{"formula": "ordered CdSe0.5S0.5", "sg": "#115", "case": "H in an interstitial position", "xc": "DD-RSH-CAM", "remark": "further charges may be stable", "E(+/-) - E_VBM [eV]": 2.22, "E_CBM - E(+/-) [eV]": 0.04}
{"formula": "bulk Janus 2H-molybdenum sulfide selenide", "case": "Se vacancy defect", "xc": "r2SCAN+rVV10 with HSE06 band edges", "acceptor ionization energy (0/-) [eV]": 0.88, "E_CBM - E(0/-) [eV]": 0.48}
{"formula": "ordered CdTe0.75S0.25", "sg": "#25", "case": "S-on-Cd antisite, 1a (0, 0, 0)", "xc": "HSE06 hybrid DFT", "E(+/0) - E_VBM [eV]": 0.20, "donor ionization energy (+/0) [eV]": 1.15, "E(0/2-) - E_VBM [eV]": 1.14, "E_CBM - E(0/2-) [eV]": 0.21}
{"formula": "zinc-blende Si0.5Ge0.5", "case": "H-Sn pair (H_i–Sn_Ge), ordered alloy", "xc": "r2SCAN meta-GGA", "remark": "Sn_Ge–H_i(+1) can rearrange into a lower defect", "E(+/-) - E_VBM [eV]": 0.25}
{"formula": "B1 lithium hydride", "case": "substitutional Cr impurity at the Li site", "xc": "HSE06 hybrid DFT", "E(+/0) - E_VBM [eV]": 2.81, "donor ionization energy (+/0) [eV]": 1.16}
{"formula": "ZnRhF5", "sg": "#15", "case": "Rh-on-Zn antisite", "xc": "HSE06 hybrid DFT", "remark": "further charges may be stable", "E(+/0) - E_VBM [eV]": 1.72, "donor ionization energy (+/0) [eV]": 1.51}
{"formula": "wurtzite aluminum arsenide", "sg": "#186", "case": "substitutional Be impurity at the Al site", "xc": "r2SCAN with HSE06 band edges", "acceptor ionization energy (0/-) [eV]": 0.09, "E_CBM - E(0/-) [eV]": 2.30}
{"formula": "wurtzite-derived Mg2SbN3", "case": "N vacancy defect, 8b (0.16, 0.17, 0.39)", "xc": "HSE06 hybrid DFT", "remark": "further charges may be stable", "E(+/0) - E_VBM [eV]": 2.66, "donor ionization energy (+/0) [eV]": 0.04}
{"formula": "ordered Cd0.25Zn0.75Te", "sg": "#215", "case": "Te vacancy defect", "xc": "DD-RSH-CAM", "E(2+/0) - E_VBM [eV]": 0.96, "E_CBM - E(2+/0) [eV]": 1.54, "E(0/2-) - E_VBM [eV]": 1.84, "E_CBM - E(0/2-) [eV]": 0.66}
{"formula": "Ag2Al2Se3S", "sg": "C2", "case": "Se on Al's site", "xc": "r2SCAN with HSE06 band edges", "E(+/0) - E_VBM [eV]": 0.80, "donor ionization energy (+/0) [eV]": 1.70, "acceptor ionization energy (0/-) [eV]": 1.28, "E_CBM - E(0/-) [eV]": 1.22, "E(-/2-) - E_VBM [eV]": 2.28, "E_CBM - E(-/2-) [eV]": 0.22}
{"formula": "RbGe3As3", "sg": "Pnma", "case": "S on As's site, site 4c at 0.12 0.25 0.42", "xc": "HSE06 hybrid DFT", "E(+/-) - E_VBM [eV]": 0.85, "E_CBM - E(+/-) [eV]": 0.37}
{"formula": "MgCd4Te5", "sg": "I-4m2", "case": "Cd on Te's site, site 2c at 0 0.5 0.25", "xc": "r2SCAN+rVV10 with HSE06 band edges", "remark": "further charges may be stable", "E(2+/0) - E_VBM [eV]": 0.94, "E_CBM - E(2+/0) [eV]": 0.92, "acceptor ionization energy (0/-) [eV]": 1.64, "E_CBM - E(0/-) [eV]": 0.23}
{"formula": "Cs3LiTi7O16", "sg": "#1", "case": "H in an interstitial position", "xc": "HSE06 hybrid DFT", "E(+/0) - E_VBM [eV]": 3.82, "donor ionization energy (+/0) [eV]": 0.74, "acceptor ionization energy (0/-) [eV]": 4.28, "E_CBM - E(0/-) [eV]": 0.28}
{"formula": "AgMg2InS4", "sg": "#121", "case": "Ag vacancy defect", "xc": "r2SCAN with HSE06 band edges", "remark": "further charges may be stable", "acceptor ionization energy (0/-) [eV]": 0.56, "E_CBM - E(0/-) [eV]": 2.26}
{"formula": "LiSr2(CN2)Br3", "sg": "#227", "case": "substitutional O impurity at the N site", "xc": "HSE06 hybrid DFT", "E(+/-) - E_VBM [eV]": 3.76, "E_CBM - E(+/-) [eV]": 1.46}
{"formula": "Li6NBr3", "sg": "#73", "case": "N vacancy defect, 8b (0.25, 0.25, 0.25)", "xc": "r2SCAN with HSE06 band edges", "remark": "further charges may be stable", "E(3+/+) - E_VBM [eV]": 1.07, "E_CBM - E(3+/+) [eV]": 2.42}
{"formula": "orthorhombic inverse perovskite Ca3SiO", "sg": "#62", "case": "Si vacancy defect", "xc": "DD-RSH-CAM", "remark": "further charges may be stable", "E(2+/+) - E_VBM [eV]": 0.52, "E_CBM - E(2+/+) [eV]": 0.01, "E(+/0) - E_VBM [eV]": 0.54, "donor ionization energy (+/0) [eV]": 0.00}
{"formula": "calcium metavanadate", "sg": "#12", "case": "substitutional N impurity at the O site, Wyckoff site 4i, x = 0.25, y = 0, z = 0.4", "xc": "r2SCAN with HSE06 band edges", "remark": "further charges may be stable", "E(3+/2+) - E_VBM [eV]": 1.15, "E_CBM - E(3+/2+) [eV]": 3.36, "E(2+/0) - E_VBM [eV]": 1.32, "E_CBM - E(2+/0) [eV]": 3.19, "acceptor ionization energy (0/-) [eV]": 2.28, "E_CBM - E(0/-) [eV]": 2.22}
{"formula": "CaCuAs", "sg": "#194", "case": "substitutional C impurity at the As site", "xc": "r2SCAN with HSE06 band edges", "acceptor ionization energy (0/-) [eV]": 0.01, "E_CBM - E(0/-) [eV]": 0.51}
{"formula": "bismuth oxyiodate", "sg": "#29", "case": "substitutional F impurity at the O site, 4a (0.24, 0.0, 0.74)", "xc": "DD-RSH-CAM", "E(+/-) - E_VBM [eV]": 3.36, "E_CBM - E(+/-) [eV]": 0.87}
{"formula": "gallium nitride", "case": "Li-Fe pair (Li_i–Fe_Ga)", "xc": "r2SCAN meta-GGA", "E(+/0) - E_VBM [eV]": 1.75}
{"formula": "KLi4NbO5", "sg": "P-1", "case": "Ba on K's site", "xc": "r2SCAN with HSE06 band edges", "E(+/0) - E_VBM [eV]": 4.70, "donor ionization energy (+/0) [eV]": 0.89}
{"formula": "CsYCdSe3", "sg": "#63", "case": "Y-on-Cd antisite", "xc": "HSE06 hybrid DFT", "remark": "further charges may be stable", "E(+/0) - E_VBM [eV]": 2.66, "donor ionization energy (+/0) [eV]": 0.48}
{"formula": "Cd2TeSe", "sg": "P-4m2", "case": "F on Se's site", "xc": "HSE06 hybrid DFT", "E(+/0) - E_VBM [eV]": 1.34, "donor ionization energy (+/0) [eV]": 0.01}
{"formula": "Te2O3F2", "sg": "#2", "case": "substitutional Nb impurity at the Te site, Wyckoff site 2i, x = 0.12, y = 0.4, z = 0.22", "xc": "HSE06 hybrid DFT", "E(+/0) - E_VBM [eV]": 3.26, "donor ionization energy (+/0) [eV]": 1.40, "acceptor ionization energy (0/-) [eV]": 3.31, "E_CBM - E(0/-) [eV]": 1.35}
{"formula": "SrCuTeF", "sg": "P4/nmm", "case": "Cu vacancy", "xc": "HSE06 hybrid DFT", "acceptor ionization energy (0/-) [eV]": 0.08, "E_CBM - E(0/-) [eV]": 2.46}
{"formula": "Ba5SnTe6", "sg": "#12", "case": "substitutional Dy impurity at the Sn site", "xc": "r2SCAN+rVV10 with HSE06 band edges", "remark": "4f levels left out", "E(+/0) - E_VBM [eV]": 2.29, "donor ionization energy (+/0) [eV]": 0.01}
{"formula": "LaSiP3", "sg": "P21/c", "case": "C on P's site, site 4e at 0.16 0.06 0.46", "xc": "HSE06 hybrid DFT", "E(+/0) - E_VBM [eV]": 0.05, "donor ionization energy (+/0) [eV]": 1.22, "acceptor ionization energy (0/-) [eV]": 0.59, "E_CBM - E(0/-) [eV]": 0.69}
{"formula": "o-hafnium oxide", "sg": "#29", "case": "Y-Si pair (Y_Hf–Si_Hf)", "xc": "HSE06 hybrid DFT", "remark": "the host may rearrange around Si_Hf–Y_Hf(+1); the host may rearrange around Si_Hf–Y_Hf(+2)", "E(2+/+) - E_VBM [eV]": 0.41, "E_CBM - E(2+/+) [eV]": 5.67}
{"formula": "tetragonal garnet calcium metagermanate", "case": "substitutional Al impurity at the Ge site, on the 8d position, fractional coordinates 0, 0, 0.5", "xc": "HSE06 hybrid DFT", "remark": "further charges may be stable", "acceptor ionization energy (0/-) [eV]": 0.61, "E_CBM - E(0/-) [eV]": 3.97}
{"formula": "CaAs2O6", "sg": "P-31m", "case": "V on Ca's site", "xc": "r2SCAN with HSE06 band edges", "remark": "further charges may be stable", "E(3+/2+) - E_VBM [eV]": 1.67, "E_CBM - E(3+/2+) [eV]": 4.04, "E(2+/+) - E_VBM [eV]": 2.07, "E_CBM - E(2+/+) [eV]": 3.64, "E(+/0) - E_VBM [eV]": 3.12, "donor ionization energy (+/0) [eV]": 2.59}
{"formula": "rutile magnesium fluoride", "case": "Mg interstitial", "xc": "DD-RSH-CAM", "remark": "further charges may be stable", "E(2+/0) - E_VBM [eV]": 11.47, "E_CBM - E(2+/0) [eV]": 2.76}